Calculated properties

Crystal & Symmetry & Case & Functional & Cleavage energy E$_{cl}$ [J m-2] \\
\hline
manganese ditelluride & P$\bar{3}$m1 & sheet, layer number N = 1 & DFT (LDA) & 0.3 \\
Sn$_{3}$Ge$_{2}$S$_{5}$Se$_{5}$ & Cm & sheet, layer number N = 1 & r2SCAN+D3(BJ) & 0.3 \\
WMoS$_{3}$Se & Pmc2$_{1}$ & sheet, layer number N = 1 & PET-MAD-S 1.6+D3(BJ) (machine-learned potential) & 0.5 \\
SiTe & R-3m & sheet, 1 layer & rev-vdW-DF2 & 0.4 \\
NbSe$_{2}$Br$_{2}$ & C2/m & sheet, layer number N = 1 & r2SCAN+D3(BJ)-ATM & 0.2 \\
CaSn$_{2}$S$_{5}$ & Pmmn & sheet, layer number N = 1 & PET-OMat-S+D3(BJ) (machine-learned potential) & 0.3 \\
HfSn2S2Se4 & C2/m & sheet, 1 layer & r2SCAN+D3(BJ) & 0.3 \\
molybdenum(IV) telluride & P$\bar{6}$m2 & sheet, layer number N = 1 & r2SCAN+rVV10 & 0.3 \\
GeSSe & Pmm2 & sheet, number of layers: 3 & optB88-vdW & 0.4 \\
HfZrS$_{3}$Te & Pm & sheet, number of layers: 2 & HSE06+D3 & 0.2 \\
Bi$_{2}$Sb$_{2}$Se$_{3}$Te$_{3}$ & P2/m & sheet, layer number N = 1 & rVV10 & 0.4 \\
MoSeTe & Imm2 & sheet, layer number N = 1 & rVV10 & 0.5 \\
CrTe$_{2}$I & C2/m & sheet, number of layers: 2 & rVV10 & 0.4 \\